Formula & Space group & Theory & Remark & Lattice thermal conductivity along the c axis at 300 K [W/(m K)] \\
\hline
CdCl2 & R-3m & PBE+D3(BJ) & doubtful & 0.766 \\